Calculated properties

CaPdGeO5 (space group C2/c, #15) by HSE06 => calculated minimum direct energy gap 1.84 eV, calculated SOC-corrected band gap 1.75 eV